Simulation summary

orthorhombic lithium copper ruthenium fluoride (Li2CuRuF8) [Cmmm] by r²SCAN+U -> net spin moment 0.0 μB/atom
trigonal ruthenium copper fluoride (RuCuF6) [P-31c], constrained to the RuAgF6 lattice by HSE06 -> net spin moment 0.4 μB/atom
rhombohedral strontium palladium boride (Sr3Pd7B2) [R-3m] by r2SCAN -> net spin moment 0.0 μB/atom
trigonal cesium nickel ruthenium chloride (CsNiRuCl6) [P312] by r²SCAN+U+rVV10 -> net spin moment 0.0 μB/atom
Cr2Ru3Rh3Hg4 [Pmmm], on the lattice of Cr2Ru3Rh3Zn4 by PBEsol (remark: doubtful) -> net spin moment 0.2 μB/atom
tetragonal rubidium calcium sulfide (RbCaS) [P4/nmm] by r2SCAN -> net spin moment 0.0 μB/atom
Rb3AgMg2Br9 [P-3m1] by r²SCAN+rVV10 -> net spin moment 0.1 μB/atom
triclinic thallium neptunium bromide (TlNp2Br8) [P-1] by r²SCAN+rVV10 -> net spin moment 0.6 μB/atom
orthorhombic Fe-Rh-Al compound FeRh2Al8 [Immm] by r2SCAN -> net spin moment 0.0 μB/atom
monoclinic strontium vanadium oxide (SrV7O12) [C2/m] by r²SCAN+U -> net spin moment 0.7 μB/atom
monoclinic iron cobalt germanide (FeCo2Ge4) [C2/m], under biaxial strain of +0.8% in the (001) plane by BEEF-vdW -> net spin moment 0.1 μB/atom
rhombohedral Ag-Sn compound Ag3Sn4 [R-3m] by r2SCAN -> net spin moment 0.0 μB/atom
monoclinic BaSbSe2F [P21] by r²SCAN+rVV10 -> net spin moment 0.0 μB/atom
tetragonal potassium calcium iron phosphide (KCaFe4P4) [P4/mmm] by PBEsol -> net spin moment 0.0 μB/atom
monoclinic Ni2BiBP2O10 [P21/m] by r²SCAN+U -> net spin moment 0.0 μB/atom
FePdPt2 [P4/mmm], +0.75% uniaxial strain along [110] by LDA+SOC -> net spin moment 1.0 μB/atom